compound  symmetry  system  theory  remark  result
Hf1 S4 Sn1  P-3m1, trigonal  -  HSE06+D3(BJ)  -  theoretical bandgap 1.91 eV
Bi1 Cu3 Se4  Pmn2_1, orthorhombic  -  r2SCAN  -  normalized first moment of the occupied Se 4p projected density of states about E_F -3.37 eV
Al1 Sn1 Y2  Amm2, orthorhombic  -  r2SCAN  -  electronic density of states at the Fermi level N(E_F) 0.64 per eV per atom
Be2 S1 Se1  I-42d, tetragonal  -  r2SCAN  signs depend on the cell's orientation  d14 coefficient 3.2 pC/N; d36 coefficient 3.2 pC/N
Cr2 Mn1 Na2 Se6  C2/m, monoclinic  evaluated at temperature T = 300 K  r2SCAN  -  median group velocity of heat-carrying phonons along the direction of lowest thermal conductivity 0.84 km/s; median lifetime of phonons carrying heat along the worst-conducting direction 5.6 ps
rhombohedral antimony telluride  R-3m, rhombohedral  under uniaxial strain of +1.6% in the [1-100] direction, other dimensions fixed  rVV10  -  lowest ω_opt(Γ) (< 0 if imaginary) 42.60 cm-1
Ba2 Ge2 In1  P4/mbm, tetragonal  -  r2SCAN  -  ρλ along the worst axis 38.0 ×10⁻¹⁶ Ω m²
niobium tetratelluride (100) [P4/mcc] deposited on InGaP2(100) [P-4m2] [zincblende (110)]  -  -  r2SCAN+rVV10  this method failed a lab check: work of separation  work of separation (WoS) 0.50 J/m²